DFT results

PET-OMAD-S (machine-learned potential) predicts that TaNb₃P₄ [C2] has an orientation-averaged linear thermal expansion coefficient α_L(300 K) of 6.609 ppm/K, a Grüneisen parameter at 300 K of 1.552, a C_P(T = 300 K) of 174.72 J/(mol K) and a S(298.15 K) of 187.28 J/(mol K). DFT (LDA) predicts that B2 rhodium aluminide (RhAl) has an orientation-averaged linear thermal expansion coefficient α_L(300 K) of 8.303 ppm/K, a Grüneisen parameter at 300 K of 1.966, a C_P(T = 300 K) of 45.22 J/(mol K) and a S(298.15 K) of 49.42 J/(mol K). PET-OMAD-S (machine-learned potential) predicts that CdZn2S3 [I-4m2] has a softest optical mode frequency at q = 0 (negative if unstable) of 61.41 cm⁻¹, an orientation-averaged linear thermal expansion coefficient α_L(300 K) of 5.800 ppm/K, a Grüneisen parameter at 300 K of 0.672, a C_P(T = 300 K) of 137.04 J/(mol K) and a S(298.15 K) of 190.50 J/(mol K). PET-OMAD-S (machine-learned potential) predicts that Sn3Si5 [P-4m2] has a softest optical mode frequency at q = 0 (negative if unstable) of 54.26 cm⁻¹, an orientation-averaged linear thermal expansion coefficient α_L(300 K) of 3.018 ppm/K, a Grüneisen parameter at 300 K of 0.394, a C_P(T = 300 K) of 176.00 J/(mol K) and a S(298.15 K) of 234.16 J/(mol K).